DFT results

Mg2 Rh1 Y1 (Cmcm, no. 63)
functional: r2SCAN meta-GGA
yttrium 4d occupation number per atom: 2.3
centroid of the occupied Y 4d PDOS (E<sub>F</sub> = 0): -1.91 eV
rhodium 4d occupation number per atom: 8.8
centroid of the occupied Rh 4d PDOS (E<sub>F</sub> = 0): -2.27 eV

Ag2 Pd5 Te1 (I4mm, no. 107), -1.2% axial strain in the [001] direction
functional: r2SCAN meta-GGA
calculated band gap: 0.00 eV

B3 Ba4 N6 Na1 (Im-3m, no. 229)
functional: HSE06 hybrid DFT
calculated E<sub>g</sub>^dir: 3.73 eV
calculated band-gap energy (incl. SOC): 3.14 eV

Gd1 I4 (C2/m, no. 12)
functional: r2SCAN+rVV10
ΔE<sub>hull</sub>: 71 meV atom⁻¹
cohesive energy of the solid: 3.22 eV atom⁻¹
mass per unit volume: 4.35 g/cm³
spin-orbit-corrected formation energy per atom: -1.190 eV atom⁻¹

F8 Sn2 Th1 (C2/m, no. 12)
functional: r2SCAN+rVV10
ΔE<sub>hull</sub>: 43 meV atom⁻¹
cohesive energy of the solid: 5.17 eV atom⁻¹
mass per unit volume: 6.40 g/cm³
spin-orbit-corrected formation energy per atom: -3.310 eV atom⁻¹

Bi2 Cs5 P1 Sn1 (P2<sub>1</sub>/c, no. 14)
functional: r2SCAN+rVV10
net magnetization: 0.00 μB/atom

RbNiPuBr6 (P-31c)
functional: r2SCAN+U
average volume of rubidium atoms by Bader partitioning: 30.1 Å^3
average volume of nickel atoms by Bader partitioning: 11.5 Å^3
average volume of plutonium atoms by Bader partitioning: 21.7 Å^3
average volume of bromine atoms by Bader partitioning: 39.8 Å^3

Ag1 O6 Pt1 Te1 (001) surface (C2/c, no. 15), terminated by a half-occupied layer of Ag, with 3 O beneath
functional: r2SCAN meta-GGA
E<sub>vac</sub> − E<sub>F</sub>: 6.35 eV